Computed values

Within r2SCAN, Pd<sub>12</sub>La<sub>2</sub>As<sub>7</sub> (P-3, no. 147) is found to have an E_above_hull of 0.0 meV/atom, a cohesive energy per atom of 4.37 eV/atom, a DOS(E<sub>F</sub>) of 0.45 per eV per atom, a γ<sub>band</sub> of 22.1 mJ/(mol K²) and a mass density of 9.45 g/cm^3.

Within r2SCAN, In<sub>2</sub>PtCa (Cmcm, no. 63) is found to have an E_above_hull of 0.0 meV/atom, a cohesive energy per atom of 3.97 eV/atom, a DOS(E<sub>F</sub>) of 0.40 per eV per atom, a γ<sub>band</sub> of 3.76 mJ/(mol K²), a mass density of 8.51 g/cm^3 and a formation energy with SOC of -0.811 eV/atom.